Ba<sub>3</sub>TeO<sub>6</sub> (P2<sub>1</sub>/c) by r2SCAN => total (electronic + ionic) dielectric constant 16
Zn<sub>4</sub>S<sub>3</sub>Se (P-4m2) by r2SCAN => total (electronic + ionic) dielectric constant 9
bismuth oxide (Bi<sub>4</sub>O<sub>7</sub>) (P-1), under biaxial strain of -3% in the (100) plane by PBEsol (remark: doubtful) => total (electronic + ionic) dielectric constant 35
barium lanthanum copper oxide (BaLa<sub>4</sub>Cu<sub>5</sub>O<sub>12</sub>) (P4/m) by r²SCAN and HSE06 => total (electronic + ionic) dielectric constant 22
yttrium tungsten oxide (Y<sub>6</sub>WO<sub>12</sub>) (R-3), under biaxial strain of -1.5% in the (11-20) plane by r2SCAN => total (electronic + ionic) dielectric constant 21
Cu5Sc5O13 (P1) by PBEsol+U => total (electronic + ionic) dielectric constant 30
Na8SeS3 (Pm-3m) by PBEsol => total (electronic + ionic) dielectric constant 7
aluminum chromium sulfide (Al<sub>3</sub>CrS<sub>6</sub>) (R3) by r²SCAN and HSE06 => total (electronic + ionic) dielectric constant 13
yttrium zirconium fluoride (YZrF<sub>7</sub>) (P2<sub>1</sub>) by r2SCAN => total (electronic + ionic) dielectric constant 8
magnesium zinc sulfide (MgZnS<sub>2</sub>) (R3m) by r2SCAN => total (electronic + ionic) dielectric constant 8
Cd2YSbO6 (R3), on the lattice of Cd2YBiO6 by PBEsol => total (electronic + ionic) dielectric constant 19
beryllium cadmium zinc selenide (BeCdZn<sub>2</sub>Se<sub>4</sub>) (Pmm2) by PBEsol => total (electronic + ionic) dielectric constant 10
BaEr2ZnO5 (Pnma) by revPBE+D3 => total (electronic + ionic) dielectric constant 20; vs lab value: static permittivity 16.3 (ceramic, at 9.9 GHz)
cobalt vanadium sulfide (CoVS<sub>3</sub>) (P2<sub>1</sub>/m) by r²SCAN+rVV10 and HSE06 => total (electronic + ionic) dielectric constant 16
ZrGeF<sub>6</sub> (P2/c) by r²SCAN and r²SCAN+rVV10 => total (electronic + ionic) dielectric constant 38
Bi<sub>6</sub>O<sub>8</sub>S (R-3) by r²SCANh => total (electronic + ionic) dielectric constant 31